First-principles data

| formula | symmetry | case | theory | remark | result |
|---|---|---|---|---|---|
| CuAuF5 | C2/c | - | HSE06 | - | calculated min. direct gap 3.98 eV; calculated energy gap including spin-orbit interaction 3.92 eV |
| BaTh2N3F | Pnma | - | HSE06 | - | calculated min. direct gap 2.82 eV; calculated energy gap including spin-orbit interaction 2.41 eV |
| monoclinic Na$_{5}$PuO$_{5}$ | #12 | - | HSE06 | - | calculated min. direct gap 3.19 eV |
| orthorhombic rhodium orthovanadate | #18 | nonmagnetic calculation | r2SCAN+U | - | calculated min. direct gap 0.69 eV |
| hexagonal Nd$_{3}$NiAlS$_{7}$ | #173 | - | HSE06 | 4f levels left out | calculated min. direct gap 3.02 eV |
| Rb2PdI4 | P4/mmm | - | HSE06 | - | calculated min. direct gap 2.09 eV; calculated energy gap including spin-orbit interaction 1.67 eV; calculated spin-orbit-corrected direct band-gap energy 1.96 eV |
| triclinic C$_{12}$H$_{7}$FO$_{3}$ | #2 | - | HSE06 | - | calculated min. direct gap 3.69 eV; calculated energy gap including spin-orbit interaction 3.44 eV |
| orthorhombic SrMg$_{2}$TcN$_{4}$ | #31 | - | HSE06 | - | calculated min. direct gap 1.39 eV |